compound, space group, theory, result
cubic IrTi₃, Fm-3m, PBEsol, volume of the unit cell (Z = 4) 239.8 Å³; volume per atom 14.99 Å³
Mg8IrSn2, Immm, r2SCAN, unit-cell volume (Z = 2) 465.1 Å³
V6TeSe, Pm-3, PET-OMat-S (machine-learned potential), volume of the conventional unit cell (8 atoms) 112.3 Å³
cubic CoGaGeRu, F-43m, AM05, cell volume 201.3 Å³; number of formula units Z 4
hexagonal AgO₂Ti, P6₃/mmc, r2SCAN+U, unit cell volume 117.8 Å³; number of formula units Z 2
orthorhombic Ca₂GeO₄, Fddd, BEEF-vdW, conventional cell volume 817.5 Å³; number of atoms in the cell 56
CInNb₂ MAX phase, P6₃/mmc, r2SCAN, conventional cell volume (8 atoms) 126.7 Å³; volume per atom 15.83 Å³
monoclinic As₃GeLiSi₂, C2/m, r2SCAN+rVV10, unit cell volume (28 atoms) 635.9 Å³
rhombohedral BaCoCu₂, R-3m, PBEsol, cell volume V (hexagonal axes) 239.0 Å³; number of atoms in the cell 12
cubic SZn, -, LDA, cell volume V 149.6 Å³; number of atoms in the cell 8
tetragonal In₂MgSe₄, I-42m, LDA, unit cell volume 376.3 Å³; number of formula units Z 2
monoclinic CFLaN₂, P2₁/m, PET-MAD-S 1.6 (machine-learned potential), unit-cell volume 135.3 Å³; number of atoms in the cell 10
orthorhombic PdS₂, Pbca, rev-vdW-DF2, volume of the unit cell (Z = 4) 229.1 Å³
cubic CrLi₃S₄, P-43m, BLYP, unit cell volume 226.5 Å³; number of atoms in the cell 8
orthorhombic BiBrO₂Pb, Cmcm, r2SCAN, cell volume V 418.0 Å³; number of atoms in the cell 20
La2Ir3Al, R-3m, r2SCAN, "unit cell volume (hexagonal axes, Z = 3) 344.9 Å³"
Ba2SrCaTi4O12, I4mm, PBEsol, conventional cell volume 485.5 Å³; number of formula units Z 2
tetragonal Al₂BCaRu₂Sr, I4mm, r2SCAN, volume of the conventional unit cell 289.1 Å³; number of atoms in the cell 14; volume per atom 20.65 Å³
tetragonal Se₃Y₄Zn, I4/mmm, r2SCAN, volume of the unit cell (16 atoms) 387.8 Å³
tetragonal Al₄As₄InSb, I-4m2, PBEsol, cell volume V 502.5 Å³; number of formula units Z 2
trigonal AlInN₂, P3m1, TPSS, volume of the unit cell 52.60 Å³; number of atoms in the cell 4
cubic NO₃Ta₂, Pn-3m, r2SCAN, volume of the conventional unit cell 122.3 Å³; number of atoms in the cell 12
orthorhombic CaO₄Y₂, Cmcm, r2SCAN, cell volume V 394.8 Å³; number of formula units Z 4
orthorhombic O₄TaV, P2₁2₁2, r2SCAN+rVV10, conventional cell volume 130.3 Å³; number of formula units Z 2